DFT results

[DFT (r2SCAN)] Ni2GeSi (Pmc2_1): ρ(300 K) = 10.0 μΩ cm
[PBE0] monoclinic HfO2 (P21/c), Ba on Hf's site next to Mg on Hf's site (remark: the host may rearrange around Ba_Hf–Mg_Hf(-2)): (-2/-4) transition level above the valence band = 3.03 eV